Calculated properties

formula & symmetry & case & method & remark & result \\
\hline
Sc2Mn2Ge2C & C2/m, no. 12 & - & r2SCAN & - & elastic tensor component C44 87.2 GPa; elastic tensor component C55 69.4 GPa; elastic tensor component C66 59.2 GPa; elastic tensor component C15 11.6 GPa; elastic tensor component C25 4.0 GPa; elastic tensor component C35 -1.4 GPa \\
Ag2CdSiSeS3 & Cm & - & r2SCAN & - & compression modulus 59 GPa \\
PaCo3 & P63/mmc, no. 194 & - & r2SCAN & - & formation energy per atom -0.13 eV atom⁻¹ \\
KNa2AuO2 & Pnnm & - & r2SCAN & - & zz component of the K electric-field-gradient tensor in its principal axis system 4.54 ×10²¹ V/m²; EFG asymmetry parameter η at the K site 0.04; abs(CQ) for K 6.62 MHz; frequency of the uppermost K NQR line 3.31 MHz; zz component of the Na electric-field-gradient tensor in its principal axis system 2.71 ×10²¹ V/m²; EFG asymmetry parameter η at the Na site 0.07 \\
Co4AuSe8 & F-43m, no. 216 & - & r2SCAN & - & density of states at the Fermi level with spin-orbit coupling 0.57 per eV per atom \\
CuV2Se4 & C2/m, no. 12 & - & HSE06 & - & density of states within about 0.2 eV of the Fermi energy 0.248 states/eV per atom \\
Ta2Ni3PdAu2 & I212121 & - & r2SCAN & - & density of states within about 0.4 eV of the Fermi energy 0.634 states/eV per atom; energy relative to the ordered C222 structure -25.08 meV/atom \\
Mg2Ni6N & Fm-3m & - & r2SCAN & - & elastic tensor component C11 221 GPa; elastic tensor component C12 139 GPa; elastic tensor component C44 79.1 GPa \\
Ta4Co5As5 & I-4 & - & r2SCAN shifted to the HSE06 gap & - & computed optical absorption onset relative to Eg 0.17 eV; threshold energy for direct absorption of 10 per micrometer 2.32 eV; α_direct at λ = 589 nm 3.4 per μm; η_max of an ideal 0.5 μm thick solar cell (direct transitions only) 20.2 % \\
Y4Rh7Sb6 & Im-3m, no. 229 & - & r2SCAN & - & density of states at the Fermi level with spin-orbit coupling 0.47 per eV per atom \\
C10H5Cl2NO2 & P-1, no. 2 & - & r2SCAN+rVV10 & - & N 2p orbital occupancy per atom 3.5; centroid of the occupied N 2p PDOS (E_VBM = 0) -4.17 eV; Cl 3p orbital occupancy per atom 5.0; centroid of the occupied Cl 3p PDOS (E_VBM = 0) -3.00 eV \\
CoTi3Sn2(PO4)6 & P1, no. 1 & - & HSE06 & - & computed E_gap 3.23 eV \\
CaO2H2(0001) [P-3m1] deposited on WS2(0001) [P63/mmc] & - & - & r2SCAN+rVV10 & - & work per unit area to separate the interface into two free surfaces 0.245 J m⁻²; shortest film–substrate distance 2.46 angstrom; interface dipole potential -0.136 eV \\
beta-Cs2I4O11 & - & O_i center & r2SCAN with HSE06 band edges & - & (2+/1+) level relative to the valence band maximum 1.39 eV; (2+/1+) level's depth below the conduction band minimum 2.94 eV \\
Y2MnO4(AsO4) & I-4m2, no. 119 & - & HSE06 & - & ε_inf 3.64; refraction index 1.91; Δn 0.183; normal-incidence reflectance below the band gap 0.097; electronic polarizability 17.5 Å³ per formula unit \\
Co2TiSi4O12 & P-1 & - & r2SCAN+U+rVV10 & - & exfoliation energy (E_exf) 15.3 meV/Å² \\
NbVW6 & Cmmm, no. 65 & - & r2SCAN & - & density of states at the Fermi level with spin-orbit coupling 0.36 per eV per atom; binding energy per atom relative to free atoms (SOC included) 7.12 eV atom⁻¹ \\
BaPd6In4 & P-6m2, no. 187 & - & r2SCAN & - & plasma frequency 3.73 eV; √⟨v_F²⟩ 5.14 ×10⁵ m/s; electrical resistivity times electron MFP 19.8 ×10⁻¹⁶ Ω m²; lowest free-carrier plasma energy 3.70 eV; maximum plasma energy ħω_p 3.75 eV; ρ0λ along the best axis 17.9 ×10⁻¹⁶ Ω m² \\
BaMg2Bi2 & P-3m1 & interstitial Ba & HSE06 & further charges may be stable & (2+/1+) level relative to the valence band maximum 1.10 eV; (2+/1+) level's depth below the conduction band minimum 0.02 eV; (1+/0) level relative to the valence band maximum 1.12 eV; (1+/0) level's depth below the conduction band minimum 0.00 eV \\
Sn2H3CPO3Cl2 & P-1 & - & r2SCAN+rVV10 & - & first moment of the normalized tin partial phonon density of states 105 cm⁻¹; first moment of the normalized hydrogen partial phonon density of states 1591 cm⁻¹; first moment of the normalized carbon partial phonon density of states 711 cm⁻¹; first moment of the normalized phosphorus partial phonon density of states 601 cm⁻¹; first moment of the normalized oxygen partial phonon density of states 473 cm⁻¹; first moment of the normalized chlorine partial phonon density of states 139 cm⁻¹ \\
ZnScCrO4 & Imma, no. 74 & - & r2SCAN+U & - & elastic shear modulus 78.0 GPa; Young's modulus E 204 GPa; Poisson ratio (ν) 0.31; volumetric mass density 4.86 g/cm3; B 177 GPa; elastic anisotropy index Aᵁ 0.23 \\
Zr4CoRh3 & Pm, no. 6 & - & r2SCAN & - & volume scaling exponent of the magnetic moment 6.50; B 151 GPa \\
TlSbF4 & P21/c & - & r2SCAN & - & ΔE_hull 0.0 meV/atom; E_coh 3.69 eV atom⁻¹; volumetric mass density 6.26 g/cm3; formation energy E_f calculated with spin–orbit coupling (SOC) -2.295 eV atom⁻¹ \\
Ni6IrZn & P4/mmm, no. 123 & - & r2SCAN & metallic, and in good metals electrons carry most of the heat & B/G ratio 2.13; longitudinal elastic wave velocity (vl) 5.57 km s⁻¹; S-wave velocity VS 2.99 km s⁻¹; average sound speed v_avg 3.34 km s⁻¹; Debye temperature TD 443 K; minimal lattice thermal conductivity (k_min) 1.3 W/(m·K) \\